Calculated properties

At the AM05 level, InAl4N5 (space group R-3m) shows a cell volume (hexagonal axes) of 276.5 Å³ and a number of atoms in the cell of 30.
At the DFT (r2SCAN) level, CaEu2Ag2 (space group Cmmm) shows a cell volume of 320.0 Å³ and a number of formula units Z of 2.
At the DFT (r2SCAN) level, B<sub>2</sub>Ba<sub>2</sub>N<sub>4</sub>Sr (space group Fd-3m, cubic) shows a cell volume (Z = 24) of 3979 Å³.
At the DFT (r2SCAN) level, Al<sub>2</sub>PdZr (space group Cmcm, orthorhombic) shows a cell volume (Z = 4) of 272.6 Å³.
According to r2SCAN+rVV10, Br<sub>9</sub>CeCs<sub>3</sub>Na<sub>2</sub> (space group P-3m1, trigonal) has a cell volume (15 atoms) of 541.0 Å³.
At the DFT (r2SCAN) level, diiron silicide (space group P-3m1, trigonal) shows a cell volume of 63.36 Å³ and a number of formula units Z of 2.
According to DFT-PBEsol, Ni2CuAl (space group Pmmm) has a cell volume of 44.91 Å³ and a number of formula units Z of 1.
At the r2SCAN+rVV10 level, SnTe<sub>4</sub>Ti (space group P-3m1, trigonal) shows a cell volume (Z = 1) of 181.7 Å³ and a volume per atom of 30.28 Å³.